1. amorphous Si<sub>40</sub>N<sub>40</sub>O<sub>20</sub> (at.%), point defect Fe<sub>Si</sub>, mean value for the sites sampled: HSE06 (remark: this method failed its lab check in oxides; a learned potential made the glass; only 2 of 6 sites gave a value) effective electron–electron correlation energy U (charge state 0) 1.01 eV
2. amorphous Si<sub>33.33</sub>O<sub>66.67</sub> (at.%), point defect P<sub>Si</sub>, mean value for the sites sampled: HSE06 (remark: this method failed its lab check; a learned potential made the glass; HSE06 spreads holes too much in silica) effective electron–electron correlation energy U (charge state 0) -0.75 eV
3. amorphous Ga2O3, Fe on Ga's site, mean over sites: HSE06 (remark: this method failed its lab check; a learned potential made the glass; only 1 of 6 sites gave a value) effective electron–electron correlation energy U (charge state -1) 1.07 eV